## ordered Hg0.75Cd0.25S (#31), In_Cd
DFT-HSE06 results
transition level above valence band (+1/0): 0.89 eV
transition level below conduction band (+1/0): 0.00 eV

## SrHfSi3O9 (P-6c2), Gd on Sr's site
r²SCAN with HSE06 band edges results
remark: 4f levels left out
transition level above valence band (+1/0): 5.42 eV

## CaAl2Si2-type As2BaMg2, C_As
DFT-HSE06 results
transition level above valence band (+1/0): 0.00 eV
transition level below conduction band (+1/0): 1.67 eV
transition level above valence band (0/-1): 0.56 eV
transition level below conduction band (0/-1): 1.11 eV

## silver fluorosulfonate (#4), V_F, site 2a: 0.24 0.76 0.62
DFT-HSE06 results
transition level above valence band (+1/0): 1.74 eV
transition level below conduction band (+1/0): 2.66 eV
transition level above valence band (0/-1): 1.76 eV
transition level below conduction band (0/-1): 2.63 eV

## As4CdGa4Se (#160), V_Ga, site 3a: 0 0 0.2
r²SCAN with HSE06 band edges results
remark: further charges may be stable
transition level above valence band (+1/-2): 0.39 eV
transition level below conduction band (+1/-2): 0.72 eV
transition level above valence band (-2/-3): 0.75 eV
transition level below conduction band (-2/-3): 0.36 eV

## Mg2GaPN4 (Pmn21), interstitial H
DFT-HSE06 results
transition level above valence band (+1/-1): 2.78 eV
transition level below conduction band (+1/-1): 1.27 eV

## a-Ga0.4O0.6, Li_Ga, site-averaged
DFT-HSE06 results
remark: this method failed its lab check; a learned potential made the glass
transition level above valence band (0/-1): 1.92 eV
transition level below conduction band (0/-1): 1.83 eV
transition level above valence band (-1/-2): 1.32 eV
transition level below conduction band (-1/-2): 2.43 eV
transition level above valence band (0/-2): 1.62 eV
transition level below conduction band (0/-2): 2.13 eV

## RbSb2 (#12), Se_Sb, lattice site 4i, frac. coords [0.43, 0, 0.18]
DFT-HSE06 results
transition level above valence band (+1/0): 0.36 eV
transition level below conduction band (+1/0): 0.52 eV
transition level above valence band (0/-1): 0.41 eV
transition level below conduction band (0/-1): 0.47 eV

## YCuOSe (P4/nmm), N on O's site
r²SCAN with HSE06 band edges results
transition level above valence band (0/-1): 0.04 eV
transition level below conduction band (0/-1): 2.39 eV

## Cs3LiO16Ti7 (#1), vanadium dopant on a Li site
r²SCAN with HSE06 band edges results
remark: further charges may be stable
transition level above valence band (+1/0): 4.46 eV

## zinc-blende ZnSe (F-43m), In on Zn's site next to interstitial H
DFT-r2SCAN results
transition level above valence band (+2/0): 0.68 eV

## CdS3Zn2 (#9), S_Zn, site 4a: 0.0 0.25 0.5
r²SCAN with HSE06 band edges results
transition level above valence band (-1/-2): 1.94 eV
transition level below conduction band (-1/-2): 0.88 eV

## KBi4F13 (I-4), O on F's site, site 2c at 0 0.5 0.25
r²SCAN with HSE06 band edges results
remark: further charges may be stable
transition level above valence band (+3/+1): 1.05 eV
transition level below conduction band (+3/+1): 5.55 eV
transition level above valence band (+1/0): 1.24 eV
transition level below conduction band (+1/0): 5.36 eV
transition level above valence band (0/-1): 1.39 eV
transition level below conduction band (0/-1): 5.21 eV

## cubic yttrium sesquioxide, nearest-neighbor Zr_Y–Si_Y pair
DFT-HSE06 results
transition level above valence band (-1/-2): 5.47 eV
transition level below conduction band (-1/-2): 0.18 eV

## AlCuS4Zn2 (#121), Ni_Zn
DFT-HSE06 results
transition level above valence band (0/-1): 1.79 eV
transition level below conduction band (0/-1): 1.29 eV

## Cu2O4W (#2), O_i
r²SCAN with HSE06 band edges results
remark: further charges may be stable
transition level above valence band (-1/-2): 1.50 eV
transition level below conduction band (-1/-2): 0.84 eV